Calculated properties

Within r2SCAN, GdAlF6 (gadolinium aluminum fluoride) [#225] is found to have a calculated lowest direct bandgap of 6.60 eV.